{"formula": "Li5RhO4", "sg": "C2/m", "xc": "PBEsol", "calculated band gap [eV]": 0.00}
{"formula": "FeCo", "sg": "No. 164", "xc": "LDA", "remark": "doubtful: it includes the strain energy of another functional's geometry", "energy of formation [eV/atom]": 0.06}
{"formula": "Si2Ge3C", "sg": "No. 44", "case": "[010]–[100] shear strain: +2.25%", "xc": "LDA", "remark": "without LO-TO splitting", "top optical phonon [cm-1]": 656}
{"formula": "Ta6SnK2Br18", "sg": "No. 148", "xc": "r2SCAN+rVV10", "band centre from the valence band top (filled shells, Ta 5d) [eV]": -2.96, "electrons per atom (filled shells, Br 4p)": 5.3, "band centre from the valence band top (filled shells, Br 4p) [eV]": -3.77}
{"formula": "non-crystalline La0.31Ge0.27Ti0.27Ta0.15Ox", "xc": "r2SCAN+rVV10", "remark": "a learned potential made the glass", "density [g/cm³]": 5.62}
{"formula": "GaZn2CuTe4", "sg": "No. 121", "case": "Hg_Ga", "xc": "r2SCAN, against HSE06's band edges", "defect's acceptor level, above the valence-band top [eV]": 0.12, "defect's deepest level, from the nearer band edge [eV]": 0.12}
{"formula": "B35 iron germanide", "lab value": "FeGe (B20, P213): saturation moment per atom = 0.5 μB (bulk, field-saturated helimagnet)", "xc": "rMS-RPBEl", "net moment [μB/atom]": 0.71}
{"formula": "NbCu3Te3Se(11-20) surface", "sg": "No. 160", "case": "terminated by a half layer of Cu2Te2 over CuNbTeSe, from the bulk band edges", "xc": "HSE06", "surface ionization energy [eV]": 4.77}
{"formula": "Mn2InCr3Se8", "sg": "R-3m", "case": "at 600 K", "xc": "r2SCAN", "median free path (heat carriers) [nm]": 49, "median speed (heat carriers) [km/s]": 2.2, "median lifetime (heat carriers) [ps]": 19}
{"formula": "CsBiVCl6", "sg": "P312", "xc": "r2SCAN+U+rVV10", "quadrupole coupling size (Bi) [MHz]": 51.7, "highest NQR line (Bi) [MHz]": 8.62, "field gradient Vzz (V) [×10²¹ V/m²]": 0.098, "field gradient's asymmetry (V)": 0.00, "quadrupole coupling size (V) [MHz]": 0.123, "highest NQR line (V) [MHz]": 0.026}
{"formula": "Rh4MnSr2Ge3", "sg": "No. 115", "xc": "r2SCAN", "bulk modulus [GPa]": 115}
{"formula": "Ca3AuN", "sg": "Pm-3m", "case": "+2.4% uniaxial strain along [001]", "xc": "HSE06", "remark": "without LO-TO splitting", "top optical phonon [cm-1]": 338}
{"formula": "ilmenite-type VCuO3", "sg": "No. 148", "case": "N_O", "xc": "r2SCAN with HSE06 band edges", "transition level above valence band (0/-1) [eV]": 0.14, "transition level below conduction band (0/-1) [eV]": 1.32}
{"formula": "LiGeBO4", "sg": "No. 82", "xc": "r2SCAN", "mean Bader charge (Li) [e]": 0.91, "mean Bader charge (Ge) [e]": 2.50, "mean Bader charge (B) [e]": 2.44, "mean Bader charge (O) [e]": -1.46}
{"formula": "VRh3Ga2", "sg": "P4/mmm", "xc": "r2SCAN+SOC", "orbital moments (spins along c, V) [μB]": -0.004}
{"formula": "YPd3(110) with a FeNi3(110) overlayer", "xc": "r2SCAN+rVV10", "work of separation [J/m²]": 3.54, "shortest distance across [Å]": 2.40, "contact potential [eV]": 0.35}